compound; symmetry; system; method; remark; result; measured
Ba4Rh3ZrO12; R-3m; -; DFT-r2SCAN; -; "N_5d(EF) of Ba in states/(eV·Ba atom) 0.045; N_4d(EF) of Rh in states/(eV·Rh atom) 1.06; N_4d(EF) of Zr in states/(eV·Zr atom) 0.015; N_2p(EF) of O in states/(eV·O atom) 0.28"; -
Rb2HfF4Cl2; C2/m; -; DFT-PBEsol; -; "minimum optical phonon frequency ω_min at the Γ point (imaginary modes negative) 32.70 cm-1; ε∞ (isotropic average) 2.419; n∞ (orientational average) 1.555"; -
Ge6SnSSe6; R3m; -; MACE-MPA-0 (machine-learned potential); -; bulk modulus 29 GPa; -
Mn2Al2Ge; P-3m1; -; MACE-MPA-0 (machine-learned potential); -; formation energy per atom -0.16 eV per atom; -
ScPd6Cu; P4/mmm; -; DFT-r2SCAN; -; "N_3d(EF) of Sc in states/(eV·Sc atom) 0.33; N_4d(EF) of Pd in states/(eV·Pd atom) 0.90; N_3d(EF) of Cu in states/(eV·Cu atom) 0.23"; -
Mg5CuZn; P4/mmm; -; DFT-r2SCAN; -; "unscreened free-carrier plasma energy ħω_p 7.05 eV; lowest of the three principal unscreened plasma energies 6.68 eV; lowest-energy plasmon 11.20 eV; plasmonic quality factor −ε1/ε2 at 633 nm 0.79; absorptance averaged over the solar spectrum in the opaque limit 21 %; luminous transmittance of a 10 nm thick film 17 %"; -
BaFe4Sb12; Im-3; -; DFT-r2SCAN; -; atomic volume 23.3 Å^3/atom; -
amorphous B0.8Si0.2O1.6 on monolayer MoS2; -; -; r2SCAN with hybrid band edges; "a learned potential made the glass; this method failed its lab check"; "ΔEc (B0.8Si0.2O1.6 minus MoS2) 3.553 eV; ΔEv (barrier for holes from MoS2 into B0.8Si0.2O1.6) 4.742 eV"; -
Sr2ZnTaO6; C2/m; -; DFT-r2SCAN; -; "electric field gradient (EFG) Vzz at strontium nuclei -2.40 ×10²¹ V/m²; Sr quadrupolar asymmetry parameter ηQ 0.51; magnitude of the Sr quadrupole coupling constant 17.7 MHz; highest-frequency Sr NQR line 2.89 MHz; electric field gradient (EFG) Vzz at zinc nuclei 0.26 ×10²¹ V/m²; Zn quadrupolar asymmetry parameter ηQ 0.58"; -
Sc4Rh3Ga; P4/mmm; -; DFT-r2SCAN; -; "real part of the dielectric function at 633 nm -3.0; imaginary part of the dielectric function at 633 nm 13"; -
dysprosium; R-3m; -; DFT-r2SCAN; -; "CIELAB lightness 79; CIELAB a* 1; CIE 1976 b* coordinate -1; chroma in the CIE L*a*b* colour space 2"; -
ScPd3 (110) deposited on Sb2S3 (100); -; -; r2SCAN+rVV10; this method failed a lab check: work of separation; interface separation energy 1.91 J/m^2; -
Ba2CrTaSe6; C2/m; -; r2SCAN+rVV10; -; "E above hull 34 meV/atom; E_coh 4.74 eV per atom; mass per unit volume 6.28 g/cm^3; spin-orbit-corrected formation energy per atom -1.462 eV per atom"; -
MgCdSn2O6; Pm; -; DFT-r2SCAN; -; "maximum phonon frequency at Γ (simulation cell) 696.7 cm-1; E_mix (ref. CdSnO3 and MgSnO3, both P21/m) 16.84 meV/atom"; -
V3Si deposited on 3C-SiC (110); -; -; r2SCAN with HSE06 band edges; this method failed its lab check; "n-type barrier height 0.61 eV; p-type barrier height 1.61 eV"; -
yttrium dialuminide; P6/mmm; -; DFT-PBEsol; -; formation energy per atom -0.52 eV per atom; YAl2 (Fd-3m): formation enthalpy = -151 kJ/mol (298 K)
CdInPSe; R3m; -; DFT-PBEsol; without LO-TO splitting; ω_max(Γ) 303 cm-1; -
Fe3TiSb2(PO4)6; P1; -; r2SCAN+U; -; "electric field gradient (EFG) Vzz at titanium nuclei 0.58 ×10²¹ V/m²; Ti quadrupolar asymmetry parameter ηQ 0.53; magnitude of the Ti quadrupole coupling constant 3.49 MHz; highest-frequency Ti NQR line 0.725 MHz"; -
Pd5Au6; C2/m; copper incorporated on the palladium sublattice (next to 6 Au and 6 Pd), 1 in 15; DFT-r2SCAN; -; substitution energy E_sub -0.11 eV; -
amorphous In12Ge11Te77; -; -; r2SCAN+rVV10; "a learned potential made the glass; its conductivities tend to be high"; "κ_min (Cahill-Pohl, 300 K) 0.25 W/m-K; Cahill minimum lattice thermal conductivity κ_min at high temperature 0.25 W/m-K; longitudinal speed of sound 2.31 km/s; transverse speed of sound 1.23 km/s"; -
Ba2AlTe4; P2_1/m; bromine incorporated on the tellurium sublattice (site 1 of 3), 1 in 16; DFT-r2SCAN; -; "unit cell dimension a 8.063 Å; b lattice parameter 6.999 Å; length of lattice vector c 9.832 Å; average distance from the dopant site to its nearest neighbor 2.464 Å; relative change in mean atomic volume 1.063 %"; -
Ba2LaTaO6; C2/m; -3% biaxial strain in the (001) plane, other dimensions held; DFT-r2SCAN; without LO-TO splitting; ω_max(Γ) 831 cm-1; -
BaSrZn2O2Te2; P3m1; -; DFT-r2SCAN; -; "position of the strongest Raman peak 149 cm-1; % of total integrated Raman intensity in the dominant peak 17; Raman efficiency of the strongest peak 110 ×10⁻⁹ per cm per sr; summed Raman efficiency ΣS_i (all peaks) 640 ×10⁻⁹ per cm per sr; mean ε∞ 5.48"; -
Ta2Li; P2_1/m; at 10 GPa; DFT-HSE06; -; minimum optical phonon frequency ω_min at the Γ point (imaginary modes negative) 59.21 cm-1; -
CaCuO2; Pnma; -; r2SCAN+U; -; "magnitude of the Cu quadrupole coupling constant 72.2 MHz; highest-frequency Cu NQR line 39.7 MHz"; -
YScAu6; Pmm2; -; DFT-r2SCAN; -; formation energy per atom -0.71 eV per atom; -
ZrRuN; P4/nmm; -; PBEsol+DMFT; -; "largest lasting magnetic moment of any d shell in the paramagnetic regime 0.217 μB; maximum instantaneous local moment of a d shell 1.537 μB; quasiparticle mass enhancement 1.238"; -
SrAu2O4; I4_1/a; chlorine incorporated on the oxygen sublattice; r2SCAN with HSE06 band edges; -; emission FWHM at 300 K for hole capture in charge state 0 0.34 eV; -
TiVGaN; P-3m1; -; DFT-r2SCAN; -; electronic density of states at the Fermi level N(EF) 0.45 per eV per atom; -
CaLaZnAl; F-43m; -; DFT-r2SCAN; -; "N_3d(EF) of Ca in states/(eV·Ca atom) 0.32; N_5d(EF) of La in states/(eV·La atom) 0.62; N_4f(EF) of La in states/(eV·La atom) 0.094; N_3d(EF) of Zn in states/(eV·Zn atom) 0.006; N_3p(EF) of Al in states/(eV·Al atom) 0.30"; -
FeRh2In; P4/mmm; at 12 GPa; SCAN; -; magnetization M 1.13 Bohr magnetons per atom; -
β-silicon nitride; -; zinc interstitial, in the growth that favours it most; r2SCAN with HSE06 band edges; -; defect formation energy with EF halfway between the VBM and CBM 4.07 eV; -